First-principles data

CaSc2O4 [Pnma] was studied in DFT-r2SCAN, where its isochoric heat capacity CV at T = 50 K equals 9.8 J/(mol K), its isochoric heat capacity CV at T = 100 K equals 45.5 J/(mol K), its isochoric heat capacity CV at T = 200 K equals 107.1 J/(mol K), its isochoric heat capacity CV at T = 298 K equals 136.5 J/(mol K), its isochoric heat capacity CV at T = 600 K equals 163.1 J/(mol K) and its isochoric heat capacity CV at T = 1000 K equals 170.1 J/(mol K).
Y2Cr2C3(010) surface [C2/m, no. 12] (8.4 Å film) was studied in PBEsol+DMFT, where its Sommerfeld constant equals 14.609 mJ/(mol K²).
Within DFT-r2SCAN, CrAu14Ge [Amm2, no. 38] is found to have a ΔE_hull of 50 meV/atom, a cohesive energy of the solid of 3.43 eV/atom, a total DOS at the Fermi energy of 0.33 per eV per atom, a bare electronic specific heat coefficient γ of 12.5 mJ/(mol K²), a crystal density of 17.14 g/cm3 and a SOC-corrected formation energy of 0.024 eV/atom.
Within DFT-r2SCAN, Ir3Zn7 [C2/m, no. 12] is found to have a ΔE_hull of 50 meV/atom, a cohesive energy of the solid of 3.42 eV/atom, a total DOS at the Fermi energy of 0.26 per eV per atom, a bare electronic specific heat coefficient γ of 6.1 mJ/(mol K²), a crystal density of 12.6 g/cm3 and a SOC-corrected formation energy of -0.237 eV/atom.
Within DFT-r2SCAN, La2RhCuZn4 [Amm2, no. 38] is found to have a ΔE_hull of 16 meV/atom, a cohesive energy of the solid of 3.35 eV/atom, a total DOS at the Fermi energy of 0.44 per eV per atom, a bare electronic specific heat coefficient γ of 8.24 mJ/(mol K²) and a crystal density of 7.59 g/cm3.
ordered W0.75Mo0.25Se1.5S0.5 [P3m1, no. 156] was studied in r2SCAN+rVV10, where its isochoric heat capacity CV at T = 50 K equals 14.1 J/(mol K), its isochoric heat capacity CV at T = 100 K equals 37.5 J/(mol K), its isochoric heat capacity CV at T = 200 K equals 60.3 J/(mol K), its isochoric heat capacity CV at T = 298 K equals 67.5 J/(mol K), its isochoric heat capacity CV at T = 600 K equals 72.9 J/(mol K) and its isochoric heat capacity CV at T = 1000 K equals 74.1 J/(mol K).
SrLaTe2 [R-3m, no. 166] was studied in r2SCAN+rVV10, where its ΔE_hull equals 41 meV/atom, its cohesive energy of the solid equals 4.70 eV/atom, its total DOS at the Fermi energy equals 0.49 per eV per atom, its bare electronic specific heat coefficient γ equals 4.68 mJ/(mol K²), its crystal density equals 5.71 g/cm3 and its SOC-corrected formation energy equals -1.893 eV/atom.
SrAg6O4 [Pnna, no. 52] was studied in DFT-r2SCAN, where its 50 K vibrational entropy equals 76 J/(mol K), its 100 K vibrational entropy equals 172 J/(mol K), its 200 K vibrational entropy equals 306 J/(mol K), its 298 K vibrational entropy equals 398 J/(mol K), its 600 K vibrational entropy equals 579 J/(mol K) and its 1000 K vibrational entropy equals 716 J/(mol K).
Within DFT-r2SCAN, Sc8CN3S3 [R-3m, no. 166] is found to have a ΔE_hull of 39 meV/atom, a cohesive energy of the solid of 6.04 eV/atom, a total DOS at the Fermi energy of 0.38 per eV per atom, a bare electronic specific heat coefficient γ of 13.3 mJ/(mol K²) and a crystal density of 3.75 g/cm3.
Within r2SCAN+rVV10, SrCoGa [P4/nmm, no. 129] is found to have a ΔE_hull of 150 meV/atom, a cohesive energy of the solid of 3.51 eV/atom, a total DOS at the Fermi energy of 0.72 per eV per atom, a bare electronic specific heat coefficient γ of 5.07 mJ/(mol K²) and a crystal density of 5.31 g/cm3.
a-SiC:H (35 at.% Si, 42 at.% C and 23 at.% H, 2.383 g/cc) was studied in r2SCAN+rVV10 (remark: a learned potential made the glass), where its lattice vibrational entropy at 300 K equals 1.050 k_B per atom and its zero-point energy equals 145 meV/atom.
Within r2SCAN, harmonic, Zr2MoIn [P4/mmm, no. 123] is found to have a band-edge frequency ratio f_upper/f_lower of the first phononic bandgap calculated with r2SCAN (1 if no gap exists) of 1, an E_ZPE (r2SCAN) of 27.4 meV/atom and a r2SCAN phonon entropy Sph(298 K) of 142.8 J/(mol K).
RbCdFe2Br8 [C2/m, no. 12] was studied in r2SCAN+U+rVV10, where its ΔE_hull equals 94 meV/atom, its total DOS at the Fermi energy equals 0.47 per eV per atom, its bare electronic specific heat coefficient γ equals 13.3 mJ/(mol K²) and its crystal density equals 4.02 g/cm3.
Within PBEsol+DMFT, WRuCoNi [Pmmm, no. 47] is found to have a Sommerfeld constant of 18.156 mJ/(mol K²).
Within DFT-r2SCAN, Mg3AuBi [P21/m] is found to have a ΔE_hull of 94 meV/atom, a cohesive energy of the solid of 2.51 eV/atom, a total DOS at the Fermi energy of 0.31 per eV per atom, a bare electronic specific heat coefficient γ of 3.65 mJ/(mol K²), a crystal density of 6.81 g/cm3 and a SOC-corrected formation energy of -0.344 eV/atom.
Y2Pd2O7 [Fd-3m, no. 227] was studied in DFT-r2SCAN, where its 50 K vibrational entropy equals 8 J/(mol K), its 100 K vibrational entropy equals 40 J/(mol K), its 200 K vibrational entropy equals 118 J/(mol K), its 298 K vibrational entropy equals 190 J/(mol K), its 600 K vibrational entropy equals 354 J/(mol K) and its 1000 K vibrational entropy equals 487 J/(mol K).